First-principles data

Formula	Space group	Theory	Result
C12H16Cl2AuN4O8	P-1	rVV10	volume of the unit cell (Z = 1) 424.6 Å³; volume per atom 9.874 Å³
Na4Co7O16	P21	DFT (PBEsol)	unit cell volume (Z = 2) 580.0 Å³; volume per atom 10.74 Å³
B19 VPt	Pmma	HSE06 hybrid DFT	volume of the unit cell (Z = 2) 55.25 Å³
CaScRh2	P4/mmm	r2SCAN meta-GGA	conventional cell volume 72.16 Å³; number of formula units Z 1
CdZn5O6	Cm	PET-MAD-S 1.6 (machine-learned potential)	unit cell volume (Z = 2) 298.8 Å³; volume per atom 12.45 Å³
Zr2HgC	P6_3/mmc	r2SCAN meta-GGA	unit-cell volume 144.0 Å³; number of formula units Z 2
CsPbFBr2	P4/mmm	DFT (PBE)	volume of the unit cell 180.2 Å³; number of atoms in the cell 5
SnO2	I-42d	DFT (PBEsol)	conventional cell volume (12 atoms) 262.8 Å³
Zn2HgSe2Te	Cm	DFT (PBEsol)	unit cell volume 314.1 Å³; number of atoms in the cell 12
C15 ScIr2	-	revPBE	volume of the conventional unit cell 410.4 Å³; number of atoms in the cell 24
TaPt6Pb	Amm2	PET-OMat-S (machine-learned potential)	unit cell volume 809.8 Å³; number of atoms in the cell 48; volume per atom 16.87 Å³
chalcopyrite NaPN2	-	r2SCAN meta-GGA	cell volume 171.7 Å³; number of atoms in the cell 16; volume per atom 10.73 Å³
Al2Ga2SiO8	C2/m	SevenNet-0 (machine-learned potential)	volume of the unit cell 265.6 Å³; number of atoms in the cell 26
calcite (CaCO3)	-	DFT (PBE)	unit cell volume (hexagonal axes) 380.1 Å³; number of atoms in the cell 30
Ga3ScO6	R-3	r2SCAN meta-GGA	unit-cell volume (hexagonal axes, Z = 6) 630.5 Å³
ZrMoO5	C2/c	r2SCAN meta-GGA	cell volume 461.7 Å³; number of atoms in the cell 28; volume per atom 16.49 Å³
CrB	Pnma	r2SCAN meta-GGA	volume of the unit cell (Z = 4) 65.96 Å³
AgBiPCl	Pmn21	SevenNet-l3i5+D3(BJ) (machine-learned potential)	cell volume V (Z = 2) 182.9 Å³; volume per atom 22.86 Å³
TiTa	P2_1/m	DFT (PBEsol)	cell volume V (4 atoms) 68.54 Å³; volume per atom 17.13 Å³
pyrochlore Os2Hg2O7	-	MACE-MPA-0 (machine-learned potential)	cell volume V (Z = 8) 1122 Å³
In4As3N	Pm-3m	HISS	unit cell volume (8 atoms) 161.2 Å³
LuNiSi	Pnma	DFT (PBE)	unit cell volume (Z = 4) 193.7 Å³
CuAl4	I4/mmm	PBE+rVV10L	unit cell volume (Z = 2) 152.2 Å³
Nb	Im-3m	MACE-MPA-0 (machine-learned potential)	unit cell volume 36.50 Å³; number of atoms in the cell 2
Nb5B6	Cmmm	CHGNet 0.3.0 (machine-learned potential)	unit cell volume (Z = 2) 241.1 Å³
AlCu2InO4	P-3m1	DFT (PBEsol)	unit cell volume 95.83 Å³; number of formula units Z 1; volume per atom 11.98 Å³
NiO	R-3m	PBEsol+U	unit cell volume (hexagonal axes) 54.29 Å³; number of formula units Z 3
W4Ir3RhCo2	C2	DFT (PBEsol)	unit cell volume (20 atoms) 277.9 Å³
RbBF4	Pnma	r2SCAN meta-GGA	unit cell volume (Z = 4) 363.1 Å³
NbSi2C3	P3m1	SevenNet-0 (machine-learned potential)	unit cell volume (12 atoms) 139.8 Å³; volume per atom 11.65 Å³
CsBiO2	C2/c	vdW-DF-cx	conventional cell volume 377.1 Å³; number of atoms in the cell 16; volume per atom 23.57 Å³
ordered AgAl0.5Ga0.5Te2	Pc	r2SCAN meta-GGA	cell volume V (16 atoms) 496.4 Å³; volume per atom 31.02 Å³